DFT results

Within DFT-r2SCAN, Sc6Ni5Sn (Cmmm) is found to have a ρλ product along the least favorable axis of 13.2 ×10⁻¹⁶ Ω m².
Al2Zn9Mg3 (Immm, orthorhombic) was studied in DFT-r2SCAN, where its ρλ product along the least favorable axis equals 12.6 ×10⁻¹⁶ Ω m².
Within DFT-r2SCAN, PtRh5Fe4 (P4/mmm, tetragonal) is found to have a ρλ product along the least favorable axis of 31.8 ×10⁻¹⁶ Ω m² and a current spin polarization of 52 %.
AlGaCoFe (I-4m2, tetragonal) was studied in DFT-r2SCAN, where its ρλ product along the least favorable axis equals 22.0 ×10⁻¹⁶ Ω m².
Within DFT-r2SCAN, IrMg2 (I4/mmm, tetragonal) is found to have a ρλ product along the least favorable axis of 16.2 ×10⁻¹⁶ Ω m².
Within DFT-r2SCAN, Pd5Cd (Cmmm) is found to have a ρλ product along the least favorable axis of 13.4 ×10⁻¹⁶ Ω m².
Sn4IrNi2 (R-3m, rhombohedral) was studied in DFT-r2SCAN, where its ρλ product along the least favorable axis equals 23.0 ×10⁻¹⁶ Ω m².
Al12Pt7Ba2 (P-6, hexagonal) was studied in DFT-r2SCAN, where its ρλ product along the least favorable axis equals 45.9 ×10⁻¹⁶ Ω m².
Within DFT-r2SCAN, Ti4Sn2BN (P-3m1) is found to have a ρλ product along the least favorable axis of 41.5 ×10⁻¹⁶ Ω m².
Within DFT-r2SCAN, PdFeTi2 (P4/mmm, tetragonal) is found to have a ρλ product along the least favorable axis of 27.1 ×10⁻¹⁶ Ω m².
Within DFT-r2SCAN, Ti3TaAl2 (P-3m1) is found to have a ρλ product along the least favorable axis of 17.4 ×10⁻¹⁶ Ω m².
Within DFT-r2SCAN, Al6Ga2Ir (P-62m, hexagonal) is found to have a ρλ product along the least favorable axis of 19.2 ×10⁻¹⁶ Ω m².
Within DFT-r2SCAN, Tl3CdNa4 (P-4m2, tetragonal) is found to have a ρλ product along the least favorable axis of 41.5 ×10⁻¹⁶ Ω m².
Within DFT-r2SCAN, PtEuH6 (R-3m, rhombohedral) is found to have a ρλ product along the least favorable axis of 564 ×10⁻¹⁶ Ω m² and a current spin polarization of 100 %.
Mg2Y2Ca (Cmcm, orthorhombic) was studied in DFT-r2SCAN, where its ρλ product along the least favorable axis equals 62.2 ×10⁻¹⁶ Ω m².
Hf3Ge (I-4, tetragonal) was studied in DFT-r2SCAN, where its ρλ product along the least favorable axis equals 38.9 ×10⁻¹⁶ Ω m².
Rh4Zr3 (R-3, rhombohedral) was studied in DFT-r2SCAN, where its ρλ product along the least favorable axis equals 23.1 ×10⁻¹⁶ Ω m².
Within DFT-r2SCAN, Al4PtPd3Y2 (P-4m2, tetragonal) is found to have a ρλ product along the least favorable axis of 18.6 ×10⁻¹⁶ Ω m².
Within DFT-r2SCAN, Al3GaZn4Sr2 (P-4m2, tetragonal) is found to have a ρλ product along the least favorable axis of 15.8 ×10⁻¹⁶ Ω m².
AlNiCu2 (Pmmn, orthorhombic) was studied in DFT-r2SCAN, where its ρλ product along the least favorable axis equals 9.89 ×10⁻¹⁶ Ω m².
Within DFT-r2SCAN, NbZr2Mg (C2/m, monoclinic) is found to have a ρλ product along the least favorable axis of 16.1 ×10⁻¹⁶ Ω m².
Within DFT-r2SCAN, AgPt2Hf (I4/mmm, tetragonal) is found to have a ρλ product along the least favorable axis of 20.5 ×10⁻¹⁶ Ω m².
Within DFT-r2SCAN, Co2Pr2SiC (Immm, orthorhombic) is found to have a ρλ product along the least favorable axis of 54.1 ×10⁻¹⁶ Ω m².
Within DFT-r2SCAN, MgFe2Al9 (P6/mmm) is found to have a ρλ product along the least favorable axis of 38.9 ×10⁻¹⁶ Ω m².